Calculated properties

Calculations on Ir1 O6 Pb2 Sr1 [Fm$\bar{3}$m] with PBEsol yield a conventional cell volume (40 atoms) of 599.0 Å³.
Calculations on Ba2 Bi1 Sb2 [Immm] with PBEsol yield a conventional cell volume of 354.8 Å³ and a number of formula units Z of 2.
With r2SCAN, we obtain for Ir1 La2 O2 P2 Ru1 [P$\bar{4}$m2] a conventional cell volume of 139.0 Å³ and a number of formula units Z of 1.
With TM, we obtain for LuFe2Si2 [I4/mmm] a conventional cell volume (Z = 2) of 140.1 Å³.
With rigid-ion Morse (force field), we obtain for rock-salt CoO [Fm$\bar{3}$m] (remark: not the ground state) a conventional cell volume of 76.38 Å³ and a number of formula units Z of 4.
With r2SCAN, we obtain for Ba1 O4 [C2/c] a conventional cell volume (20 atoms) of 289.0 Å³.
With r2SCAN+U, we obtain for Fe1 Li1 O2 [P4/mbm] a conventional cell volume (Z = 4) of 179.7 Å³ and a volume per atom of 11.23 Å³.
With MACE-MPA-0 (machine-learned potential), we obtain for S2 Se3 Sn4 [Cm] a conventional cell volume (18 atoms) of 483.0 Å³ and a volume per atom of 26.83 Å³.
With PBEsol, we obtain for La11 S4 Se12 [P$\bar{4}$] a conventional cell volume of 699.0 Å³ and a number of formula units Z of 1.
With r2SCAN, we obtain for F4 Ge1 Zn1 [P2$_1$/c] a conventional cell volume of 371.3 Å³ and a number of formula units Z of 4.
With PET-OMAD-S (machine-learned potential), we obtain for TiV5 [P2/m] a conventional cell volume of 80.84 Å³ and a number of atoms in the cell of 6.
Calculations on C1 Mo4 N1 Si2 [P$\bar{3}$m1] with r2SCAN+SOC yield a conventional cell volume (Z = 1) of 100.6 Å³.
Calculations on HoPtIn [P-62m] with r2SCAN yield a conventional cell volume (9 atoms) of 191.8 Å³.
With rev-vdW-DF2, we obtain for Mo1 Se8 Ti2 V1 [P2/m] a conventional cell volume of 246.9 Å³ and a number of atoms in the cell of 12.
Calculations on H1 I2 La1 [R3m] with r2SCAN+D3(BJ) yield a conventional cell volume (hexagonal axes, 12 atoms) of 361.6 Å³.
With PBEsol, we obtain for C1 Mg1 Sc3 [Pm$\bar{3}$m] a conventional cell volume of 95.64 Å³, a number of atoms in the cell of 5 and a volume per atom of 19.13 Å³.
Calculations on Mo3 Nb3 Si1 Sn1 [R3] with r2SCAN yield a conventional cell volume (hexagonal axes) of 396.2 Å³ and a number of atoms in the cell of 24.
With r2SCAN+rVV10, we obtain for B1 Cu1 S2 [I$\bar{4}$2d] a conventional cell volume (16 atoms) of 222.7 Å³.
With r2SCAN, we obtain for N4 Ta1 Y3 [Cmmm] a conventional cell volume (16 atoms) of 211.8 Å³.
Calculations on N2 Si1 Zn1 [I$\bar{4}$2d] with HISS yield a conventional cell volume (16 atoms) of 161.3 Å³.
Calculations on Si [Pm-3m] with PBEsol yield a conventional cell volume of 15.91 Å³ and a number of atoms in the cell of 1.
Calculations on Ca3Cr2Si3O12 [Ia-3d] with B3LYP yield a conventional cell volume of 1768 Å³ and a number of atoms in the cell of 160.
Calculations on Po2 Rb1 Sc1 [R$\bar{3}$m] with r2SCAN+D3(BJ)-ATM+SOC yield a conventional cell volume (hexagonal axes) of 436.0 Å³ and a number of atoms in the cell of 12.
With r2SCAN, we obtain for rock-salt AlP [Fm-3m] a conventional cell volume of 129.0 Å³, a number of formula units Z of 4 and a volume per atom of 16.13 Å³.
Calculations on As4 Pd4 Y3 [Immm] with r2SCAN yield a conventional cell volume of 413.6 Å³ and a number of formula units Z of 2.
With MEAM (force field), we obtain for Co3 Mn1 [P4/mmm] a conventional cell volume of 89.68 Å³ and a number of atoms in the cell of 8.
With r2SCAN+U, we obtain for LiCrP2O7 [C2] a conventional cell volume of 226.6 Å³, a number of atoms in the cell of 22 and a volume per atom of 10.30 Å³.
Calculations on B2 Fe1 Ni1 [Imma] with PBEsol yield a conventional cell volume of 124.1 Å³ and a number of formula units Z of 4.
Calculations on Mn2PdSSe2 [P3m1] with PBEsol yield a conventional cell volume (6 atoms) of 102.5 Å³.
Calculations on Cd1 Hf1 Pd2 [Fm$\bar{3}$m] with r2SCAN yield a conventional cell volume of 276.6 Å³, a number of atoms in the cell of 16 and a volume per atom of 17.29 Å³.
With r2SCAN, we obtain for Ca4 O16 Ta3 Ti2 Tl1 [P2$_1$/c] a conventional cell volume (52 atoms) of 670.8 Å³ and a volume per atom of 12.90 Å³.
Calculations on Ca1 K3 Mn4 O16 Sr1 Y3 [P2$_1$] with r2SCAN yield a conventional cell volume of 696.1 Å³ and a number of atoms in the cell of 56.